Simulation summary

| formula | symmetry | system | functional | remark | result |
|---|---|---|---|---|---|
| Ag2Ba4Sr | P2_1/m | - | r2SCAN | - | formation energy -0.11 eV/atom |
| Ag3TaSe3S | R3m | - | r2SCAN+rVV10 | - | distance to the next valence band 0.05 eV |
| Li3TaO4 | P2/c | at 300 K | r2SCAN | - | frequency below which heat is carried (50%) 59 cm-1; frequency below which heat is carried (90%) 302 cm-1 |
| KMo5O13 | P2_1 | - | r2SCAN+U | - | highest phonon frequency 860 cm-1; mean phonon frequency 363 cm-1; Debye temperature of the mean phonon frequency 696 K; widest phonon gap 0 cm-1; zero point energy 67.5 meV/atom; isochoric specific heat at 298 K 0.495 J/(g K) |
| Ag4Au3Ga | I4/mmm | - | r2SCAN+rVV10 | - | shear modulus 31 GPa; Young's modulus 85 GPa |
| KTP-type FGaKO4P | - | - | r2SCAN | - | hole mass (along c) 12 m_e; hole mass (along a) 37 m_e |
| As2PS3Sc6 | C2/m | - | r2SCAN | - | colour CIELAB (L*) 59; colour CIELAB (a*) -2; colour CIELAB (b*) -6; colour CIELAB (C*) 6 |
| BaIrAgGa2 | P4/mmm | - | r2SCAN | metallic, and in good metals electrons carry most of the heat | bulk over shear modulus 2.74; longitudinal sound speed 3.87 km/s; transverse sound speed 1.92 km/s; mean sound speed 2.15 km/s; Debye temperature 221 K; minimum lattice thermal conductivity 0.51 W/(m K) |